Crystal; Space group; Theory; Remark; Result
tetragonal Bi2TbO4Cl; P4/mmm; r2SCAN; 4f levels left out; "E above hull 0.0 meV/atom; D_calc 8.35 g/cc; formation enthalpy with spin-orbit coupling -2.150 eV atom⁻¹"
rhombohedral iron rhodium fluoride FeRhF6; R-3; r2SCAN+U; -; "E above hull 22 meV/atom; D_calc 4.68 g/cc"
rhombohedral potassium thallium aluminum fluoride K2TlAlF6; R-3; r2SCAN; -; "E above hull 29 meV/atom; energy of cohesion 4.44 eV atom⁻¹; D_calc 4.27 g/cc; formation enthalpy with spin-orbit coupling -3.159 eV atom⁻¹"
orthorhombic rubidium potassium sodium oxide Rb2KNaO2; Ibam; r2SCAN; -; "E above hull 17 meV/atom; energy of cohesion 2.66 eV atom⁻¹; D_calc 3.62 g/cc"
monoclinic cesium strontium thorium selenide Cs2SrThSe4; P2/m; r2SCAN+rVV10; -; "E above hull 0.0 meV/atom; energy of cohesion 4.56 eV atom⁻¹; D_calc 5.27 g/cc; formation enthalpy with spin-orbit coupling -1.974 eV atom⁻¹"
tetragonal barium copper scandium oxide Ba3Cu3Sc4O12; I4/mcm; r2SCAN; -; "E above hull 0.0 meV/atom; energy of cohesion 5.88 eV atom⁻¹; D_calc 5.44 g/cc"
rhombohedral bismuth molybdenum oxide Bi6MoO12; R-3; r2SCAN; -; "E above hull 31 meV/atom; energy of cohesion 4.29 eV atom⁻¹; D_calc 8.75 g/cc; formation enthalpy with spin-orbit coupling -1.331 eV atom⁻¹"
triclinic lead iridium chloride PbIrCl6; P-1; r2SCAN+rVV10; -; "E above hull 0.0 meV/atom; energy of cohesion 3.30 eV atom⁻¹; D_calc 5.11 g/cc; formation enthalpy with spin-orbit coupling -0.957 eV atom⁻¹"